First-principles data

TPSS predicts that HgSnSeTe [Ima2, no. 46] has a unit-cell volume of 441.9 Å³ and a number of atoms in the cell of 16. r2SCAN+U gives Li<sub>6</sub>V<sub>9</sub>O<sub>8</sub>(PO<sub>4</sub>)<sub>4</sub> [P-3m1, no. 164] a conventional cell volume (Z = 1) of 410.7 Å³ and a volume per atom of 9.550 Å³. rVV10 predicts that ordered Ge<sub>0.5</sub>Sn<sub>0.5</sub>S [Amm2, no. 38] has a volume of the unit cell (8 atoms) of 187.3 Å³. r²SCAN predicts that the magnesium chromium molybdenum oxide MgCrMoO<sub>4</sub> [C2, no. 5] has a conventional cell volume (28 atoms) of 304.9 Å³. PET-OMAD-S (machine-learned potential) gives PbGe<sub>4</sub>S<sub>2</sub>Te<sub>3</sub> [Cm, no. 8] a unit cell volume of 495.8 Å³ and a number of atoms in the cell of 20. HISS+SOC gives BaO [P63/mmc] a cell volume (4 atoms) of 98.06 Å³ and a volume per atom of 24.51 Å³. HSE06 predicts that scheelite-type PbWO4 [I41/a] has a conventional cell volume of 365.5 Å³, a number of formula units Z of 4 and a volume per atom of 15.23 Å³. MACE-MPA-0 (machine-learned potential) predicts that the strontium ruthenium sulfide SrRuS<sub>3</sub> [Imma, no. 74] (remark: doubtful: it relaxed to a cell whose proportions differ from the given one's by over 8%) has a conventional cell volume of 408.6 Å³ and a number of formula units Z of 4. r2SCAN+rVV10 gives tolbachite (CuCl2) [C2/m] a cell volume of 127.2 Å³ and a number of atoms in the cell of 6. EAM (force field) gives fcc Ag a unit cell volume (4 atoms) of 68.41 Å³. PBE predicts that the gold tin antimonide AuSn<sub>8</sub>Sb [C222, no. 21] has a volume of the conventional unit cell (Z = 2) of 566.6 Å³. r²SCAN gives CoBe3 [Pm-3n] a conventional cell volume (Z = 2) of 67.52 Å³. PBE+D3(BJ) predicts that the vanadium tungsten niobium sulfide VW<sub>2</sub>NbS<sub>8</sub> [Pmm2, no. 25] has a unit cell volume (12 atoms) of 210.2 Å³ and a volume per atom of 17.52 Å³. PW91 gives SrAl<sub>2</sub>B<sub>2</sub>O<sub>7</sub> [R32, no. 155] a volume of the unit cell (hexagonal axes, 36 atoms) of 513.5 Å³. PBEsol gives K<sub>2</sub>Rb<sub>3</sub>AuO<sub>2</sub>Te [Pmm2, no. 25] a unit-cell volume (9 atoms) of 283.8 Å³. LDA gives the copper gallium oxide CuGaO<sub>2</sub> [P3m1, no. 156] a conventional cell volume (Z = 1) of 45.81 Å³.